Calculated properties

Sn(SO4)F2 [P4/n] was studied in r²SCAN+rVV10, where its cell volume V equals 265.8 Å³, its number of atoms in the cell equals 16 and its volume per atom equals 16.61 Å³.
Ni3In2Bi5 [I4/mmm] was studied in r²SCAN+rVV10, where its cell volume V equals 911.6 Å³ and its number of atoms in the cell equals 40.
Within SOGGA, TiCu2Al [P6_3/mmc] is found to have a cell volume V of 109.0 Å³, a number of atoms in the cell of 8 and a volume per atom of 13.63 Å³.
Bi2S3 [P-421c] was studied in PBEsol, where its cell volume V (20 atoms) equals 549.6 Å³.
Sr3Cd2O5 [Immm] was studied in r2SCAN, where its cell volume V equals 324.1 Å³ and its number of atoms in the cell equals 20.
Within r²SCAN+U, LiMnPO4 [Pnma] is found to have a cell volume V (Z = 4) of 301.3 Å³ and a volume per atom of 10.76 Å³.
Mg4SiGe [P4/mmm] was studied in PET-MAD-S 1.6+D3(BJ) (machine-learned potential), where its cell volume V (6 atoms) equals 125.4 Å³ and its volume per atom equals 20.90 Å³.
Within B3LYP, CuMn2InS4 [I-42m] is found to have a cell volume V of 363.4 Å³, a number of atoms in the cell of 16 and a volume per atom of 22.71 Å³.